[r2SCAN+rVV10] CsPdUS3 (Cmcm): magnetic moment per atom = 0.0 μB per atom
[SevenNet-l3i5 (machine-learned potential)] IrTaO4 (No. 109): atomic volume = 12 Å3/atom
[r²SCAN] Na3TmBi2S6 (No. 12) (remark: 4f levels left out): energy above the hull (EAH) = 2 meV/atom, volumetric mass density = 5.05 g/cm3, formation energy per atom including spin-orbit coupling = -1.251 eV atom⁻¹
[r2SCAN+rVV10 with HSE06 band edges] K2SeBr6 (No. 128), hydrogen interstitial (H_i), Δμ at the growth limit of lowest defect ΔH_f: E_form (E_F at midgap) = 0.96 eV